## C10H11N3O5 (space group P-1)
r²SCAN+rVV10 results
effective mass of holes at 23° to the bc-plane normal: 2.8 m0
effective mass of holes at an angle of 6° to [111]: 5.2 m0
effective mass of holes at an angle of 12° to [01−1]: 29 m0

## Rb3TaH8 (space group C2/c)
r2SCAN results
effective mass of holes at an angle of 7° to [101]: 8.8 m0
mh* along b: 11 m0
effective mass of holes at an angle of 8° to [10−1]: 15 m0

## Na2PtS2 (sodium platinum sulfide) (space group Cmc2_1)
r2SCAN results
a-axis hole mass mh,a: 0.84 m0
effective hole mass along the crystallographic c axis: 3.0 m0
mh* along b: 8.9 m0

## CdNpCl6 (cadmium neptunium chloride) (space group C2/m)
r²SCAN+rVV10 results
effective hole mass along a direction tilted 2° from the c axis: 12 m0
mh* along b: 24 m0

## chalcopyrite AgGaTe2
r²SCAN+rVV10 results
hole effective mass mh* in the (001) plane: 0.52 m0
effective hole mass along the crystallographic c axis: 0.26 m0

## KAgMgS2 (potassium silver magnesium sulfide) (space group P2/c)
r²SCAN+rVV10 results
effective hole mass along a direction tilted 3° from the c axis: 0.34 m0
mh* along b: 1.0 m0
effective mass of holes at 3° to the bc-plane normal: 5.1 m0

## CaYCuS3 (calcium yttrium copper sulfide) (space group Cmcm)
r2SCAN results
a-axis hole mass mh,a: 0.99 m0
effective hole mass along the crystallographic c axis: 1.0 m0
mh* along b: 2.9 m0

## SrHf4(PO4)6 (space group R-3)
r2SCAN results
hole effective mass mh* in the (001) plane: 24 m0
effective hole mass along the crystallographic c axis: 17 m0

## KInO (space group C2/m)
r²SCAN+rVV10 results
mh* along b: 0.53 m0
mh* (4° from c*): 0.71 m0
hole mass 4° off the a-axis: 3.7 m0

## BrFOSn2 (space group Cmme)
r2SCAN results
a-axis hole mass mh,a: 0.65 m0
effective hole mass along the crystallographic c axis: 1.3 m0
mh* along b: 3.0 m0

## C8H4MnO4 (space group P2/c)
r²SCAN+rVV10 results
mh* (15° from c*): 20 m0
hole mass 15° off the a-axis: 32 m0

## N2O6Zn (space group R3)
r²SCAN+rVV10 results
hole effective mass mh* in the (001) plane: 2.4 m0

## ClI5Rb2U (space group I4mm)
r²SCAN+U results
hole effective mass mh* in the (001) plane: 3.0 m0
effective hole mass along the crystallographic c axis: 2.8 m0

## GeLi2Mn3O8 (space group C2/m)
r²SCAN+U results
effective mass of holes normal to the (100) plane: 1.6 m0
mh* along b: 2.7 m0
effective hole mass along the crystallographic c axis: 4.5 m0

## Tl3Nd2ErSe6 (thallium neodymium erbium selenide) (space group C2/m)
r²SCAN+rVV10 results
hole effective mass mh* normal to the (001) plane: 0.18 m0
a-axis hole mass mh,a: 0.41 m0
mh* along b: 0.41 m0

## GaLi3O5Si (space group Pna2_1)
r2SCAN results
effective hole mass along the crystallographic c axis: 5.3 m0
a-axis hole mass mh,a: 7.2 m0
mh* along b: 44 m0

## C16H16O2 (space group P2_1/c)
r²SCAN+rVV10 results
hole mass 16° off the a-axis: 5.8 m0
mh* along b: 8.0 m0
mh* (16° from c*): 29 m0

## Na3Li3HgBr8 (sodium lithium mercury bromide) (space group R-3m)
r²SCAN+rVV10 results
hole effective mass mh* in the (001) plane: 1.7 m0
effective hole mass along the crystallographic c axis: 2.8 m0

## Ca2HfO4 (calcium hafnium oxide) (space group Pbca)
r2SCAN results
a-axis hole mass mh,a: 4.6 m0
mh* along b: 8.2 m0
effective hole mass along the crystallographic c axis: 8.3 m0

## CrO12P4 (space group C2/c)
r²SCAN+U results
effective hole mass along the crystallographic c axis: 1.4 m0
mh* along b: 17 m0
effective mass of holes normal to the (100) plane: 24 m0

## CmI3 (space group R-3)
r²SCAN+rVV10 results
hole effective mass mh* in the (001) plane: 2.8 m0
effective hole mass along the crystallographic c axis: 0.57 m0

## RaPtH6 (radium platinum hydride) (space group R-3m)
r2SCAN results
hole effective mass mh* in the (001) plane: 1.8 m0
effective hole mass along the crystallographic c axis: 0.93 m0

## O8P2VZr (space group C2/m)
r²SCAN+U results
a-axis hole mass mh,a: 20 m0
mh* along b: 46 m0

## AtBr5Tl6 (space group C2/m)
r²SCAN+rVV10 results
hole effective mass along [10−1]: 0.34 m0
mh* along b: 0.50 m0
effective mass of holes at an angle of 2° to [101]: 0.52 m0

## C4H4Li2O6 (space group C2)
r²SCAN+rVV10 results
mh* (3° from c*): 1.6 m0
mh* along b: 4.9 m0

## Sc7V9O24 (scandium vanadium oxide) (space group P1)
r²SCAN+U results
effective mass of holes at an angle of 15° to [111]: 11 m0
effective hole mass along a direction tilted 10° from the c axis: 30 m0

## TiVO4 (space group C2)
r²SCAN+U results
effective hole mass along a direction tilted 2° from the c axis: 1.5 m0
mh* along b: 2.1 m0
effective mass of holes at 2° to the bc-plane normal: 4.7 m0

## Y2RhSbO7 (space group Imma)
r2SCAN results
a-axis hole mass mh,a: 1.2 m0
effective hole mass along the crystallographic c axis: 1.8 m0
mh* along b: 2.7 m0

## Rb2KTcO4 (rubidium potassium technetium oxide) (space group I-4)
r2SCAN results
hole effective mass mh* in the (001) plane: 13 m0
effective hole mass along the crystallographic c axis: 7.7 m0

## CsK2AlAs2 (cesium potassium aluminum arsenide) (space group Ibam)
r²SCAN+rVV10 results
a-axis hole mass mh,a: 0.49 m0
effective hole mass along the crystallographic c axis: 0.72 m0
mh* along b: 4.0 m0

## CaCuFTe (space group P4/nmm)
r2SCAN results
hole effective mass mh* in the (001) plane: 0.48 m0

## BaCuOsO6 (barium copper osmium oxide) (space group C2)
r2SCAN results
a-axis hole mass mh,a: 1.9 m0
mh* along b: 2.6 m0